Simulation summary

According to r2SCAN, ScRuGa (P-62m) has an imaginary dielectric function ε$_2$ (interband only) at 0.5 eV of 65, an imaginary dielectric function ε$_2$ (interband only) at 0.75 eV of 59, an imaginary dielectric function ε$_2$ (interband only) at 1 eV of 48, an imaginary dielectric function ε$_2$ (interband only) at 1.25 eV of 29, an imaginary dielectric function ε$_2$ (interband only) at 1.5 eV of 24 and an imaginary dielectric function ε$_2$ (interband only) at 2 eV of 23.

According to r2SCAN, tetragonal Pt$_6$VZr (P4/mmm) has an imaginary dielectric function ε$_2$ (interband only) at 0.5 eV of 35, an imaginary dielectric function ε$_2$ (interband only) at 0.75 eV of 35, an imaginary dielectric function ε$_2$ (interband only) at 1 eV of 31, an imaginary dielectric function ε$_2$ (interband only) at 1.25 eV of 27, an imaginary dielectric function ε$_2$ (interband only) at 1.5 eV of 32 and an imaginary dielectric function ε$_2$ (interband only) at 2 eV of 37.

At the r2SCAN level, orthorhombic AgCu$_6$Pt$_5$ (Cmmm) shows an imaginary dielectric function ε$_2$ (interband only) at 0.5 eV of 54, an imaginary dielectric function ε$_2$ (interband only) at 0.75 eV of 42, an imaginary dielectric function ε$_2$ (interband only) at 1 eV of 33, an imaginary dielectric function ε$_2$ (interband only) at 1.25 eV of 26, an imaginary dielectric function ε$_2$ (interband only) at 1.5 eV of 24 and an imaginary dielectric function ε$_2$ (interband only) at 2 eV of 16.

According to r2SCAN, SrPtSi2 (Cmcm) has an imaginary dielectric function ε$_2$ (interband only) at 0.5 eV of 40, an imaginary dielectric function ε$_2$ (interband only) at 0.75 eV of 24, an imaginary dielectric function ε$_2$ (interband only) at 1 eV of 21, an imaginary dielectric function ε$_2$ (interband only) at 1.25 eV of 17, an imaginary dielectric function ε$_2$ (interband only) at 1.5 eV of 14 and an imaginary dielectric function ε$_2$ (interband only) at 2 eV of 11.

According to r2SCAN, rhombohedral In$_2$Ag$_9$Ba (R-3m) has an imaginary dielectric function ε$_2$ (interband only) at 3 eV of 5.5 and an imaginary dielectric function ε$_2$ (interband only) at 5 eV of 3.4.

According to r2SCAN, C15 Rh$_2$Lu (Fd-3m) has an imaginary dielectric function ε$_2$ (interband only) at 3 eV of 15 and an imaginary dielectric function ε$_2$ (interband only) at 5 eV of 6.9.

According to r2SCAN, hexagonal Cu$_2$Yb (P6$_3$/mmc) has an imaginary dielectric function ε$_2$ (interband only) at 0.5 eV of 130, an imaginary dielectric function ε$_2$ (interband only) at 0.75 eV of 85, an imaginary dielectric function ε$_2$ (interband only) at 1 eV of 50, an imaginary dielectric function ε$_2$ (interband only) at 1.25 eV of 31, an imaginary dielectric function ε$_2$ (interband only) at 1.5 eV of 22 and an imaginary dielectric function ε$_2$ (interband only) at 2 eV of 13.

According to r2SCAN, rhombohedral Al$_9$Y$_2$Sr (R-3m) has an imaginary dielectric function ε$_2$ (interband only) at 3 eV of 18 and an imaginary dielectric function ε$_2$ (interband only) at 5 eV of 4.9.

According to r2SCAN, tetragonal GaZnMg$_2$ (P4/mmm) has an imaginary dielectric function ε$_2$ (interband only) at 0.5 eV of 63, an imaginary dielectric function ε$_2$ (interband only) at 0.75 eV of 36, an imaginary dielectric function ε$_2$ (interband only) at 1 eV of 24, an imaginary dielectric function ε$_2$ (interband only) at 1.25 eV of 30, an imaginary dielectric function ε$_2$ (interband only) at 1.5 eV of 22 and an imaginary dielectric function ε$_2$ (interband only) at 2 eV of 12.

According to r2SCAN, Ni3Cu (P-6m2) has an imaginary dielectric function ε$_2$ (interband only) at 0.5 eV of 46, an imaginary dielectric function ε$_2$ (interband only) at 0.75 eV of 57, an imaginary dielectric function ε$_2$ (interband only) at 1 eV of 44, an imaginary dielectric function ε$_2$ (interband only) at 1.25 eV of 34, an imaginary dielectric function ε$_2$ (interband only) at 1.5 eV of 31 and an imaginary dielectric function ε$_2$ (interband only) at 2 eV of 24.

According to r2SCAN+rVV10, rhombohedral Ti$_3$ZrSe$_8$ (R-3m) has an imaginary dielectric function ε$_2$ (interband only) at 0.5 eV of 2.4, an imaginary dielectric function ε$_2$ (interband only) at 0.75 eV of 9.0, an imaginary dielectric function ε$_2$ (interband only) at 1 eV of 9.2, an imaginary dielectric function ε$_2$ (interband only) at 1.25 eV of 10, an imaginary dielectric function ε$_2$ (interband only) at 1.5 eV of 24 and an imaginary dielectric function ε$_2$ (interband only) at 2 eV of 8.6.

At the r2SCAN level, tetragonal ZnWTi$_2$ (P4/mmm) shows an imaginary dielectric function ε$_2$ (interband only) at 0.5 eV of 72, an imaginary dielectric function ε$_2$ (interband only) at 0.75 eV of 34, an imaginary dielectric function ε$_2$ (interband only) at 1 eV of 27, an imaginary dielectric function ε$_2$ (interband only) at 1.25 eV of 27, an imaginary dielectric function ε$_2$ (interband only) at 1.5 eV of 28 and an imaginary dielectric function ε$_2$ (interband only) at 2 eV of 28.

At the r2SCAN level, Sc4GeN3 (P63/mmc) shows an imaginary dielectric function ε$_2$ (interband only) at 3 eV of 6.4 and an imaginary dielectric function ε$_2$ (interband only) at 5 eV of 6.2.

According to r2SCAN, orthorhombic GaAg$_5$Ca$_6$ (Cmmm) has an imaginary dielectric function ε$_2$ (interband only) at 3 eV of 5.1 and an imaginary dielectric function ε$_2$ (interband only) at 5 eV of 3.5.

According to r2SCAN, cubic GaIrNb$_6$ (Pm-3) has an imaginary dielectric function ε$_2$ (interband only) at 0.5 eV of 116, an imaginary dielectric function ε$_2$ (interband only) at 0.75 eV of 54, an imaginary dielectric function ε$_2$ (interband only) at 1 eV of 55, an imaginary dielectric function ε$_2$ (interband only) at 1.25 eV of 66, an imaginary dielectric function ε$_2$ (interband only) at 1.5 eV of 50 and an imaginary dielectric function ε$_2$ (interband only) at 2 eV of 33.

At the r2SCAN level, tetragonal AuMn$_7$N$_2$ (P4/mmm) shows an imaginary dielectric function ε$_2$ (interband only) at 3 eV of 14 and an imaginary dielectric function ε$_2$ (interband only) at 5 eV of 8.5.

According to r2SCAN, orthorhombic AlAg$_4$Ca (Cmmm) has an imaginary dielectric function ε$_2$ (interband only) at 0.5 eV of 51, an imaginary dielectric function ε$_2$ (interband only) at 0.75 eV of 27, an imaginary dielectric function ε$_2$ (interband only) at 1 eV of 20, an imaginary dielectric function ε$_2$ (interband only) at 1.25 eV of 13, an imaginary dielectric function ε$_2$ (interband only) at 1.5 eV of 12 and an imaginary dielectric function ε$_2$ (interband only) at 2 eV of 7.5.

At the r2SCAN level, tetragonal Cu$_4$LaSb$_3$ (P4/mmm) shows an imaginary dielectric function ε$_2$ (interband only) at 0.5 eV of 31, an imaginary dielectric function ε$_2$ (interband only) at 0.75 eV of 18, an imaginary dielectric function ε$_2$ (interband only) at 1 eV of 25, an imaginary dielectric function ε$_2$ (interband only) at 1.25 eV of 32, an imaginary dielectric function ε$_2$ (interband only) at 1.5 eV of 27 and an imaginary dielectric function ε$_2$ (interband only) at 2 eV of 23.

At the r2SCAN level, tetragonal Pt$_5$Co$_3$ (P4/mmm) shows an imaginary dielectric function ε$_2$ (interband only) at 3 eV of 13 and an imaginary dielectric function ε$_2$ (interband only) at 5 eV of 6.2.

According to r2SCAN, Ti2PdC (R-3m) has an imaginary dielectric function ε$_2$ (interband only) at 0.5 eV of 52, an imaginary dielectric function ε$_2$ (interband only) at 0.75 eV of 48, an imaginary dielectric function ε$_2$ (interband only) at 1 eV of 37, an imaginary dielectric function ε$_2$ (interband only) at 1.25 eV of 31, an imaginary dielectric function ε$_2$ (interband only) at 1.5 eV of 23 and an imaginary dielectric function ε$_2$ (interband only) at 2 eV of 14.

According to r2SCAN, monoclinic Au$_4$SrGe$_2$ (C2/m) has an imaginary dielectric function ε$_2$ (interband only) at 3 eV of 11 and an imaginary dielectric function ε$_2$ (interband only) at 5 eV of 6.3.

At the r2SCAN level, Ba2BiTeO6 (Fm-3m) shows an imaginary dielectric function ε$_2$ (interband only) at 0.5 eV of 0.00, an imaginary dielectric function ε$_2$ (interband only) at 0.75 eV of 0.00, an imaginary dielectric function ε$_2$ (interband only) at 1 eV of 0.00, an imaginary dielectric function ε$_2$ (interband only) at 1.25 eV of 0.00, an imaginary dielectric function ε$_2$ (interband only) at 1.5 eV of 0.00 and an imaginary dielectric function ε$_2$ (interband only) at 2 eV of 0.62.

According to r2SCAN, Sc3MgIr8 (P3m1) has an imaginary dielectric function ε$_2$ (interband only) at 3 eV of 18 and an imaginary dielectric function ε$_2$ (interband only) at 5 eV of 8.8.

According to r2SCAN, CaPd2SnSb (P4/nmm) has an imaginary dielectric function ε$_2$ (interband only) at 0.5 eV of 40, an imaginary dielectric function ε$_2$ (interband only) at 0.75 eV of 37, an imaginary dielectric function ε$_2$ (interband only) at 1 eV of 22, an imaginary dielectric function ε$_2$ (interband only) at 1.25 eV of 19, an imaginary dielectric function ε$_2$ (interband only) at 1.5 eV of 16 and an imaginary dielectric function ε$_2$ (interband only) at 2 eV of 8.0.